Calculated properties

With DFT (r2SCAN), we obtain for AlZn$_{17}$Sc [R3m, no. 160] a DOS at E$_F$ of 0.22 per eV per atom.
With DFT (r2SCAN), we obtain for Mg$_3$SrBa$_2$ [P4/mmm, no. 123] a V/N of 40.2 Å3/atom.
With AM05, we obtain for alpha-diplatinum silicide (+2.4% biaxial strain in the (100) plane) a lowest optical-branch frequency at the BZ center (negative for an imaginary mode) of 124.8 cm⁻¹.
Calculations on NbP (001) with a Nb (100) overlayer with r2SCAN+rVV10 yield a shortest interfacial contact distance of 2.67 angstrom.
With hybrid DFT (HSE06), we obtain for wurtzite-stannite CdCu$_2$SiSe$_4$ (+4.5% shear strain between [100] and [001]) a mean nearest-neighbor separation of 2.370 angstrom, a minimum first-shell distance around Cu of 2.422 angstrom and a first-shell Cu bond distance (max.) of 2.477 angstrom.
With DFT (r2SCAN), we obtain for Al$_3$Nd$_2$Ge$_4$ [Cmce, no. 64] a DOS at E$_F$ of 0.23 per eV per atom.
With r2SCAN+rVV10, we obtain for Zn$_3$Cs$_2$GeAs$_4$ [C222, no. 21] a mean Cs Bader volume of 35.2 Å^3, a mean Zn Bader volume of 14.9 Å^3, a mean Ge Bader volume of 17.5 Å^3 and a mean As Bader volume of 30.8 Å^3.
Calculations on Bi$_4$Ti$_5$ [I4/m, no. 87] with DFT (r2SCAN) yield a ΔH$_f$ of -0.26 eV/atom.
Calculations on AgAlGeSe4 [I-4] (at 300 K) with r2SCAN+rVV10 yield a κ$_{ph}$ of 2.2 W m-1 K-1, a κ$_{lat}$ without phonon-isotope scattering of 2.2 W m-1 K-1, a κ$_L$ at 100 nm grain size of 1.3 W m-1 K-1, a lattice thermal diffusivity α$_L$ of 1.4 mm²/s, a heat capacity at constant volume (C$_v$) of 1.55 MJ/(m³ K) and an anharmonic phonon line width in % of frequency (heat-capacity-weighted average) of 1.9.
With r2SCAN+SOC, we obtain for the (110) Mo$_3$Ti surface [Fm$\bar{3}$m, no. 225] (6.6 Å film) an electron work function of 4.63 eV.
With hybrid DFT (HSE06), we obtain for AlGaCoO$_4$ [P4$_1$22, no. 91] a calculated smallest direct gap of 4.16 eV.
Calculations on the (111) Co$_5$NiS$_8$ surface [F$\bar{4}$3m, no. 216] (top layer half a plane of Co, then Ni) with DFT (r2SCAN) yield an electron work function of 4.69 eV.
Calculations on Mg$_7$SiN$_6$ [Ibam, no. 72] with DFT (r2SCAN) yield a F$_{vib}$ including zero-point energy at 50 K of 77 meV/atom, a F$_{vib}$ including zero-point energy at 100 K of 76 meV/atom, a F$_{vib}$ including zero-point energy at 200 K of 71 meV/atom, a F$_{vib}$ including zero-point energy at 298 K of 59 meV/atom, a F$_{vib}$ including zero-point energy at 600 K of -12 meV/atom and a F$_{vib}$ including zero-point energy at 1000 K of -160 meV/atom.
With DFT (r2SCAN), we obtain for Sc$_2$YAs$_3$ [P$\bar{3}$m1, no. 164] a Sc–As nearest-neighbor distance of 2.76 angstrom and an Y–As nearest-neighbor distance of 2.87 angstrom.
With r2SCAN+rVV10, we obtain for I4/mcm Zr2Ni(110) on P212121 GeF2(101) (remark: this method failed a lab check: work of separation) a W$_{sep}$ of 3.53 J m⁻².
Calculations on TaAsO$_4$ [Pc, no. 7] with DFT (r2SCAN) yield an average Bader charge of Ta of 3.01 e, an average Bader charge of As of 1.90 e and an average Bader charge of O of -1.23 e.